Simulation summary

C₁₁H₁₁NO₄ in #4
functional: r²SCAN+rVV10
E_hull: 179 meV atom⁻¹
cohesive energy E_c: 5.04 eV/atom
crystallographic density D_x: 1.49 g cm⁻³

TlYCo2Cl8 in R-3
functional: r²SCAN+U+rVV10
E_hull: 78 meV atom⁻¹
crystallographic density D_x: 3.71 g cm⁻³
E_form (SOC): -1.520 eV/atom

Cu2 Mg1 S2 in #164
functional: r2SCAN
E_hull: 61 meV atom⁻¹
cohesive energy E_c: 3.83 eV/atom
crystallographic density D_x: 4.63 g cm⁻³

Ca2Ta2O7 in Cmcm
functional: r2SCAN
E_hull: 36 meV atom⁻¹
cohesive energy E_c: 6.92 eV/atom
crystallographic density D_x: 6.26 g cm⁻³
E_form (SOC): -3.289 eV/atom